crystalline MgMo/a-ZrO2 interface
functional: r2SCAN
remark: a learned potential made the glass; this method failed its lab check
effective work function: 3.446 eV

Al3Cd on amorphous ZrO2
functional: r2SCAN
remark: a learned potential made the glass; this method failed a lab check: effective work function on HfO₂
effective work function: 3.61 eV

OsRu on amorphous Al2O3
functional: r2SCAN
remark: a learned potential made the glass; this method failed a lab check: effective work function on HfO₂
effective work function: 4.63 eV

NiTa/a-HfO2 interface
functional: r2SCAN
remark: a learned potential made the glass; this method failed a lab check: effective work function on HfO₂
effective work function: 3.869 eV

Ni3Zr on amorphous HfSiO4
functional: r2SCAN
remark: a learned potential made the glass; this method failed a lab check: effective work function on HfO₂
effective work function: 4.132 eV

SnZr on amorphous Al2O3
functional: r2SCAN
remark: a learned potential made the glass; this method failed a lab check: effective work function on HfO₂
effective work function: 4.04 eV

AgTa/a-HfO2 interface
functional: r2SCAN
remark: a learned potential made the glass; this method failed a lab check: effective work function on HfO₂
effective work function: 3.840 eV

crystalline Hf3Pd on amorphous ZrO2
functional: r2SCAN
remark: a learned potential made the glass; this method failed its lab check
effective work function: 3.558 eV

crystalline HfTi/a-Al2O3 interface, with 4.5 interfacial O atoms per nm²
functional: r2SCAN
remark: a learned potential made the glass; this method failed its lab check
effective work function: 3.411 eV

BeCo on amorphous HfO2
functional: r2SCAN
remark: a learned potential made the glass; this method failed a lab check: effective work function on HfO₂
effective work function: 3.928 eV

Zn3Hf/a-HfO2 interface
functional: r2SCAN
remark: a learned potential made the glass; this method failed a lab check: effective work function on HfO₂
effective work function: 3.692 eV

Pt3Sb on amorphous HfO2
functional: r2SCAN
remark: a learned potential made the glass; this method failed a lab check: effective work function on HfO₂
effective work function: 4.79 eV